Simulation summary

Formula & Space group & Case & Method & Remark & Result \\
\hline
SrAlF6 & Fm-3m & - & hybrid DFT (HSE06) & - & lowest optical phonon at the zone centre (negative if imaginary) 38.05 cm⁻¹ \\
VPd$_3$ & Pm$\bar{3}$m & - & DFT (r2SCAN) & - & net magnetic moment 0.00 μB/atom \\
Ba$_5$Ru$_2$O$_9$Br$_2$ & P6$_3$/mmc & at 300 K & DFT (r2SCAN) & - & cubic forces at classical thermal displacements percent of harmonic 17; four phonon percent of heat carrying phonons scattering 13; tunnelling percent of conductivity 14 \\
Sn4S3SeTe4 & P3m1 & - & DFT (LDA) & doubtful: it includes the strain energy of another functional's geometry & formation energy -0.19 eV/atom \\
Ge$_2$ON$_2$ & Cmc2$_1$ & point defect N$_{\mathrm{i}}$ & r2SCAN with HSE06 band edges & further charges may be stable & transition level above valence band (+3/+1) 0.96 eV; transition level below conduction band (+3/+1) 3.47 eV; transition level above valence band (+1/0) 1.17 eV; transition level below conduction band (+1/0) 3.26 eV; transition level above valence band (0/-1) 3.77 eV; transition level below conduction band (0/-1) 0.66 eV \\
CrGa$_4$(110) surface & Im$\bar{3}$m & outermost layer a half-occupied layer of Ga, subsurface CrGa$_2$ & DFT (r2SCAN) & - & surface energy 1.59 J/m2 \\
GaS$_2$ & Ima2 & - & r2SCAN+rVV10 & - & formation energy -0.65 eV/atom \\
double perovskite Ca$_2$MgWO$_6$ & - & - & DFT (r2SCAN) & - & mean phonon frequency (Ca) 210 cm-1; mean phonon frequency (Mg) 335 cm-1; mean phonon frequency (W) 195 cm-1; mean phonon frequency (O) 441 cm-1 \\